Calculated properties

| formula | symmetry | theory | result |
|---|---|---|---|
| LiTi3Cl8 | Cm | r2SCAN+U+rVV10 | calculated layer band gap 0.22 eV; calculated layer least direct gap within one spin 0.53 eV |
| C$_{22}$H$_{24}$Eu$_{2}$O$_{16}$ | P-1 | DFT-HSE06 | calculated layer band gap 2.85 eV |
| Ni5AlSe2 | I4/mmm | r2SCAN+rVV10 | calculated layer band gap 0.00 eV |
| PtGe$_{2}$Te$_{2}$Se$_{2}$ | C2/m | DFT-HSE06 | calculated layer band gap 1.40 eV |
| C$_{5}$H$_{4}$CuN$_{2}$O$_{4}$ | P2$_{1}$/c | r2SCAN+rVV10 | calculated layer band gap 1.00 eV; calculated layer least direct gap 1.00 eV |
| Bi3SbSe6 | P21/m | r2SCAN+rVV10 | calculated layer band gap 1.17 eV; calculated layer least direct gap 1.27 eV; calculated layer band gap with spin-orbit coupling 0.76 eV |
| GdPuBr$_{6}$ | C2 | DFT-HSE06 | calculated layer band gap 3.43 eV |
| C$_{16}$H$_{20}$Mo$_{6}$N$_{6}$O$_{22}$Zn | P-1 | r2SCAN+rVV10 | calculated layer band gap 2.89 eV; calculated layer least direct gap 2.90 eV |
| ScPTe | Pmmn | r2SCAN+rVV10 | calculated layer band gap 0.00 eV |